* Na₂PdH₂ (space group I4/mmm): DFT-r2SCAN distance between the nearest palladium and hydrogen atoms 1.69 angstrom, distance between the nearest sodium and hydrogen atoms 2.37 angstrom
* C2H6N4O (space group P21/c): r²SCAN+rVV10 distance between the nearest hydrogen and nitrogen atoms 1.01 angstrom, distance between the nearest carbon and nitrogen atoms 1.18 angstrom, distance between the nearest carbon and oxygen atoms 1.26 angstrom
* Sc₄Te₅S (space group C2/m): r²SCAN+rVV10 distance between the nearest scandium and sulfur atoms 2.77 angstrom, distance between the nearest scandium and tellurium atoms 2.80 angstrom
* Rb₂Co₃AcF₁₂ (space group R3̄): r²SCAN+U distance between the nearest cobalt and fluorine atoms 1.95 angstrom, distance between the nearest actinium and fluorine atoms 2.54 angstrom, distance between the nearest rubidium and fluorine atoms 2.71 angstrom
* Y₃IrPt₂In₃ (space group P6̄2m): DFT-r2SCAN distance between the nearest iridium and indium atoms 2.75 angstrom, distance between the nearest platinum and indium atoms 2.86 angstrom, distance between the nearest yttrium and platinum atoms 3.03 angstrom
* C₃₂H₂₆CuN₈O₁₀ (space group P1̄): r²SCAN+rVV10 distance between the nearest nitrogen and hydrogen atoms 1.03 angstrom, distance between the nearest oxygen and hydrogen atoms 1.07 angstrom, distance between the nearest carbon and hydrogen atoms 1.08 angstrom, distance between the nearest carbon and oxygen atoms 1.23 angstrom, distance between the nearest carbon and nitrogen atoms 1.32 angstrom, nearest-neighbour C–C distance 1.37 angstrom
* YMg₂ (space group Fd3̄m): DFT-r2SCAN nearest-neighbour Mg–Mg distance 3.02 angstrom, distance between the nearest yttrium and magnesium atoms 3.54 angstrom
* Y₈CAs₃Se₃ (space group R3̄m): r²SCAN+rVV10 distance between the nearest yttrium and carbon atoms 2.57 angstrom, distance between the nearest yttrium and arsenic atoms 2.81 angstrom, distance between the nearest yttrium and selenium atoms 2.89 angstrom
* CaIrSn (space group Pnma): DFT-r2SCAN distance between the nearest iridium and tin atoms 2.68 angstrom, distance between the nearest calcium and iridium atoms 3.02 angstrom
* KNbS₂ (space group P6₃/mmc): DFT-r2SCAN distance between the nearest niobium and sulfur atoms 2.52 angstrom, distance between the nearest potassium and sulfur atoms 3.09 angstrom
* Ni₄GaSi (space group Pmc2₁): DFT-r2SCAN distance between the nearest nickel and silicon atoms 2.28 angstrom, distance between the nearest nickel and gallium atoms 2.38 angstrom
* Tl₂Ba₂CuO₆ (space group I4/mmm): r²SCAN+U distance between the nearest copper and oxygen atoms 1.94 angstrom, distance between the nearest thallium and oxygen atoms 1.98 angstrom, distance between the nearest barium and oxygen atoms 2.71 angstrom
* FeRh5Zn2B2 (space group P4/mbm): DFT-r2SCAN distance between the nearest rhodium and boron atoms 2.12 angstrom, distance between the nearest iron and rhodium atoms 2.53 angstrom, distance between the nearest zinc and boron atoms 2.57 angstrom
* Ag₅CuCl₈ (space group I4̄): r²SCAN+U+rVV10 distance between the nearest copper and chlorine atoms 2.29 angstrom, distance between the nearest silver and chlorine atoms 2.58 angstrom
* Sc₂PtSn₂ (space group C2/m): DFT-r2SCAN distance between the nearest platinum and tin atoms 2.65 angstrom, distance between the nearest scandium and platinum atoms 2.85 angstrom
* Sr2LaIr (space group P3m1): DFT-r2SCAN distance between the nearest lanthanum and iridium atoms 2.79 angstrom, distance between the nearest strontium and iridium atoms 3.07 angstrom, distance between the nearest strontium and lanthanum atoms 3.96 angstrom
* Tl₂SnTeO₆ (space group P3̄1c): r²SCAN+rVV10 distance between the nearest tellurium and oxygen atoms 1.94 angstrom, distance between the nearest tin and oxygen atoms 2.07 angstrom, distance between the nearest thallium and oxygen atoms 2.53 angstrom
* K₂SmYS₄ (space group P2/m): r²SCAN+rVV10 distance between the nearest yttrium and sulfur atoms 2.77 angstrom, distance between the nearest samarium and sulfur atoms 2.81 angstrom, distance between the nearest potassium and sulfur atoms 3.16 angstrom
* BaCoP (space group P2₁/c): DFT-r2SCAN distance between the nearest cobalt and phosphorus atoms 2.19 angstrom, distance between the nearest barium and cobalt atoms 3.18 angstrom
* Ir(SH)S (space group P2₁/m): r²SCAN+rVV10 distance between the nearest hydrogen and sulfur atoms 1.40 angstrom, distance between the nearest iridium and sulfur atoms 2.36 angstrom
* Ti2Ta2Nb3 (space group C2/m): DFT-r2SCAN nearest-neighbour Nb–Nb distance 2.67 angstrom, distance between the nearest tantalum and niobium atoms 2.77 angstrom, distance between the nearest titanium and niobium atoms 2.83 angstrom
* Mg2In2Bi (space group P4/mbm): r²SCAN+rVV10 distance between the nearest magnesium and indium atoms 2.96 angstrom, nearest-neighbour Bi–Bi distance 3.24 angstrom
* Zr6ZnSb2 (space group P-62m): DFT-r2SCAN distance between the nearest zirconium and zinc atoms 2.69 angstrom, distance between the nearest zirconium and antimony atoms 2.97 angstrom
* Ra₂PdH₆ (space group Cmce): DFT-r2SCAN distance between the nearest palladium and hydrogen atoms 1.65 angstrom, distance between the nearest radium and hydrogen atoms 2.72 angstrom
* Nb₄RuPt₃ (space group Pmmm): DFT-r2SCAN nearest-neighbour Nb–Nb distance 2.80 angstrom, distance between the nearest niobium and ruthenium atoms 2.80 angstrom, distance between the nearest niobium and platinum atoms 2.81 angstrom, nearest-neighbour Pt–Pt distance 2.82 angstrom
* BaMnFeF7 (space group Cc): r²SCAN+U distance between the nearest iron and fluorine atoms 1.90 angstrom, distance between the nearest manganese and fluorine atoms 2.06 angstrom, distance between the nearest barium and fluorine atoms 2.68 angstrom
* Sc₂ZnAl₅ (space group Pbam): DFT-r2SCAN distance between the nearest zinc and aluminum atoms 2.86 angstrom, distance between the nearest scandium and aluminum atoms 2.87 angstrom
* C₁₃H₇F₄N (space group Pc): r²SCAN+rVV10 distance between the nearest carbon and hydrogen atoms 1.08 angstrom, distance between the nearest carbon and nitrogen atoms 1.28 angstrom, distance between the nearest carbon and fluorine atoms 1.34 angstrom, nearest-neighbour C–C distance 1.37 angstrom
* AuSbO₄ (space group Cc): DFT-r2SCAN distance between the nearest antimony and oxygen atoms 1.91 angstrom, distance between the nearest gold and oxygen atoms 1.96 angstrom
* LaMg2PtGa (space group I4mm): DFT-r2SCAN distance between the nearest platinum and gallium atoms 2.55 angstrom, distance between the nearest magnesium and platinum atoms 2.74 angstrom, distance between the nearest lanthanum and platinum atoms 3.25 angstrom
* NdYbS₃ (space group Cmcm): DFT-r2SCAN distance between the nearest ytterbium and sulfur atoms 2.62 angstrom, distance between the nearest neodymium and sulfur atoms 2.80 angstrom
* CeAmPo₆ (space group Amm2): r²SCAN+rVV10 nearest-neighbour Po–Po distance 3.21 angstrom, distance between the nearest americium and polonium atoms 3.33 angstrom, distance between the nearest cerium and polonium atoms 3.34 angstrom